At the r²SCAN level, rhombohedral Na2Hg3Ge2 [No. 166] shows a unit cell volume (hexagonal axes) of 684.2 Å³ and a number of formula units Z of 3.

According to r²SCAN, Ni5Si [Cmmm] has a unit cell volume of 125.4 Å³ and a number of atoms in the cell of 12.